Calculated properties

Crystal  Space group  Method  Result
WGeSi  I4mm  PET-MAD-S 1.6 (machine-learned potential)  unit cell volume 85.05 Å³; number of formula units Z 2
Fe2Co3Ag3  P4mm  EAM (force field)  unit cell volume (Z = 1) 109.7 Å³; volume per atom 13.72 Å³
Ba4GdAs2P2  Cmce  PBE+U  unit cell volume (36 atoms) 1153 Å³; volume per atom 32.03 Å³
barium tellurite  R3c  HSE06  unit cell volume (hexagonal axes) 540.9 Å³; number of formula units Z 6; volume per atom 18.03 Å³
Na2UBr6  Fm-3m  PET-OMat-S (machine-learned potential)  unit cell volume (36 atoms) 1310 Å³
Ag3NbS2Se2  Cmm2  vdW-DF-C09  unit cell volume 437.3 Å³; number of formula units Z 2
MgZn3S4  P-43m  r²SCAN  unit cell volume 162.6 Å³; number of formula units Z 1
MgIn3Sc4Ni2  Amm2  r2SCAN+rVV10  unit cell volume 394.2 Å³; number of formula units Z 2
Ge2SeS2  Cc  GGA-PBEsol  unit cell volume 588.7 Å³; number of atoms in the cell 20
AlZr2Sn  I4/mmm  r2SCAN-L  unit cell volume 164.9 Å³; number of atoms in the cell 8
Sn2Te3  R-3m  SCAN+rVV10  unit cell volume (hexagonal axes, Z = 3) 472.5 Å³; volume per atom 31.50 Å³
calcite-type strontium carbonate  -  PBEsol+D3  unit cell volume (hexagonal axes, 30 atoms) 421.8 Å³; volume per atom 14.06 Å³
BaTaF7  R3  GGA-PBE  unit cell volume (hexagonal axes, Z = 3) 406.1 Å³
Ga2Al2C3  R-3m  HSE06  unit cell volume (hexagonal axes, Z = 3) 250.3 Å³; volume per atom 11.92 Å³
Y2PoTe  P4/mmm  optPBE-vdW  unit cell volume 123.7 Å³; number of formula units Z 1
L11 PtCu  -  GGA-PBE  unit cell volume (hexagonal axes) 83.87 Å³; number of atoms in the cell 6; volume per atom 13.98 Å³
CdPb2Zn2Se5  R3m  SevenNet-l3i5 (machine-learned potential)  unit cell volume (hexagonal axes, Z = 3) 916.7 Å³
MgMnAu2  Fm-3m  r²SCAN  unit cell volume (Z = 4) 270.9 Å³
KTaN2  I-42d  PET-MAD-S 1.6+D3(BJ) (machine-learned potential)  unit cell volume (16 atoms) 290.2 Å³; volume per atom 18.14 Å³
strontium dioxide  Cmcm  GGA-PBEsol  unit cell volume (12 atoms) 205.6 Å³; volume per atom 17.13 Å³
double perovskite Cs2AgInF6  Fm-3m  GGA-PBEsol  unit cell volume (40 atoms) 730.0 Å³
MnNi5  P4/mmm  r²SCAN  unit cell volume 131.6 Å³; number of formula units Z 2
ThFe2  Fd-3m  MACE-MPA-0 (machine-learned potential)  unit cell volume 402.3 Å³; number of atoms in the cell 24
InGa5N6  P3m1  r²SCAN  unit cell volume (12 atoms) 147.4 Å³; volume per atom 12.29 Å³